{"formula": "KIF", "sg": "I4/mmm, No. 139", "xc": "r²SCAN+rVV10 shifted to the HSE06 gap", "ordinary index n_o at 589 nm (E ⊥ c)": 1.68, "refractive index for 589 nm light polarised parallel to the c-axis": 2.41}
{"formula": "Sm3OSF5", "sg": "Pm", "xc": "r²SCAN shifted to the HSE06 gap", "RI at 589 nm (59° from the c axis)": 1.88, "refractive index for 589 nm light polarised at an angle of 30° to the a-axis": 1.90, "refractive index along the b axis at 589 nm": 1.97}
{"formula": "BiTa2O6F", "sg": "Imma, No. 74", "xc": "r²SCAN shifted to the HSE06 gap", "index of refraction along a at a wavelength of 589 nm": 2.23, "refractive index along the b axis at 589 nm": 2.24, "refractive index for 589 nm light polarised parallel to the c-axis": 2.19}
{"formula": "BSCl", "sg": "Pnma, No. 62", "xc": "r²SCAN+rVV10 shifted to the HSE06 gap", "index of refraction along a at a wavelength of 589 nm": 2.11, "refractive index along the b axis at 589 nm": 2.17, "refractive index for 589 nm light polarised parallel to the c-axis": 2.22}
{"formula": "KTl2USe4", "sg": "P2/m", "xc": "r²SCAN+rVV10 shifted to the HSE06 gap", "principal refractive index at 589 nm (axis close to the bc-plane normal)": 2.87, "refractive index along the b axis at 589 nm": 3.26, "RI at 589 nm (6° from the c axis)": 3.42}
{"formula": "CeYCl3", "sg": "C2/m", "xc": "r²SCAN+U shifted to the HSE06 gap", "refractive index n for 589 nm light polarised nearly perpendicular to (010)": 1.94, "refractive index for 589 nm light polarised at an angle of 6° to the a-axis": 1.77, "index of refraction at 589 nm almost perpendicular to the ab-plane": 2.43}
{"formula": "SrBePaN3", "sg": "P21/m, No. 11", "xc": "r²SCAN shifted to the HSE06 gap", "refractive index for 589 nm light polarised at an angle of 38° to the a-axis": 2.33, "RI at 589 nm (50° from the c axis)": 2.62, "refractive index along the b axis at 589 nm": 2.64}
{"formula": "Li2LaAtO6", "sg": "R-3", "xc": "r²SCAN shifted to the HSE06 gap", "ordinary index n_o at 589 nm (E ⊥ c)": 2.01, "refractive index for 589 nm light polarised parallel to the c-axis": 2.05}
{"formula": "Ba2CaAs2", "sg": "P21/c", "xc": "r²SCAN+rVV10 shifted to the HSE06 gap", "index of refraction at 589 nm almost perpendicular to the ab-plane": 3.14, "refractive index for 589 nm light polarised at an angle of 6° to the a-axis": 3.29, "refractive index along the b axis at 589 nm": 3.29}
{"formula": "Fr2NaCoH6", "sg": "P-3m1, No. 164", "xc": "r²SCAN shifted to the HSE06 gap", "ordinary index n_o at 589 nm (E ⊥ c)": 1.78, "refractive index for 589 nm light polarised parallel to the c-axis": 1.75}
{"formula": "Ge2VI6", "sg": "C2/m, No. 12", "xc": "r²SCAN+U+rVV10 shifted to the HSE06 gap", "refractive index for 589 nm light polarised at an angle of 37° to the a-axis": 2.68, "refractive index along the b axis at 589 nm": 2.86, "RI at 589 nm (51° from the c axis)": 2.87}
{"formula": "Na2Np2VS6", "sg": "C2/m, No. 12", "xc": "r²SCAN shifted to the HSE06 gap", "n(589 nm, E ⊥ ab)": 2.21, "index of refraction along a at a wavelength of 589 nm": 3.37, "refractive index along the b axis at 589 nm": 3.45}
{"formula": "Li3FeV(P2O7)2", "sg": "P1, No. 1", "xc": "r²SCAN+U shifted to the HSE06 gap", "refractive index for 589 nm light polarised at an angle of 54° to the a-axis": 1.61, "refractive index for 589 nm light polarised at an angle of 49° to the a-axis": 1.64, "RI at 589 nm (39° from the c axis)": 1.66}
{"formula": "RbAuPo2", "sg": "P4/mbm, No. 127", "xc": "r²SCAN+rVV10 shifted to the HSE06 gap", "ordinary index n_o at 589 nm (E ⊥ c)": 4.36, "refractive index for 589 nm light polarised parallel to the c-axis": 2.33}
{"formula": "C24H10N2Na2O18Zn4", "sg": "C2/m, No. 12", "xc": "r²SCAN+rVV10 shifted to the HSE06 gap", "principal refractive index at 589 nm (axis close to the bc-plane normal)": 1.60, "RI at 589 nm (6° from the c axis)": 1.86, "refractive index along the b axis at 589 nm": 1.91}
{"formula": "C14H8N2", "sg": "P21/c, No. 14", "xc": "r²SCAN+rVV10 shifted to the HSE06 gap", "refractive index for 589 nm light polarised at an angle of 15° to the a-axis": 1.64, "refractive index along the b axis at 589 nm": 2.39, "RI at 589 nm (18° from the c axis)": 2.73}
{"formula": "KTl2Cl4", "sg": "C2/m", "xc": "r²SCAN+rVV10 shifted to the HSE06 gap", "refractive index for 589 nm light polarised at an angle of 6° to the a-axis": 1.91, "refractive index along the b axis at 589 nm": 1.91, "index of refraction at 589 nm almost perpendicular to the ab-plane": 1.95}
{"formula": "Ca2UH8", "sg": "Immm, No. 71", "xc": "r²SCAN shifted to the HSE06 gap", "index of refraction along a at a wavelength of 589 nm": 2.51, "refractive index along the b axis at 589 nm": 2.32, "refractive index for 589 nm light polarised parallel to the c-axis": 2.27}
{"formula": "FrGdMnSe3", "sg": "Cmcm, No. 63", "xc": "r²SCAN+rVV10 shifted to the HSE06 gap", "index of refraction along a at a wavelength of 589 nm": 2.46, "refractive index along the b axis at 589 nm": 2.27, "refractive index for 589 nm light polarised parallel to the c-axis": 2.50}
{"formula": "CaLa2SnO6", "sg": "R-3, No. 148", "xc": "r²SCAN shifted to the HSE06 gap", "ordinary index n_o at 589 nm (E ⊥ c)": 2.03, "refractive index for 589 nm light polarised parallel to the c-axis": 1.96}
{"formula": "Sr8AsP3Br4", "sg": "R-3m, No. 166", "xc": "r²SCAN+rVV10 shifted to the HSE06 gap", "ordinary index n_o at 589 nm (E ⊥ c)": 2.60, "refractive index for 589 nm light polarised parallel to the c-axis": 2.48}
{"formula": "KLi2VO4", "sg": "I-42m", "xc": "r²SCAN shifted to the HSE06 gap", "ordinary index n_o at 589 nm (E ⊥ c)": 1.84, "refractive index for 589 nm light polarised parallel to the c-axis": 1.88}
{"formula": "Ba3InAl2O8", "sg": "C2/m, No. 12", "xc": "r²SCAN shifted to the HSE06 gap", "refractive index along the b axis at 589 nm": 1.84, "RI at 589 nm (15° from the c axis)": 1.93, "refractive index for 589 nm light polarised at an angle of 18° to the a-axis": 2.41}
{"formula": "KNb2PS10", "sg": "Pca21, No. 29", "xc": "r²SCAN+rVV10 shifted to the HSE06 gap", "index of refraction along a at a wavelength of 589 nm": 2.83, "refractive index along the b axis at 589 nm": 2.57, "refractive index for 589 nm light polarised parallel to the c-axis": 2.46}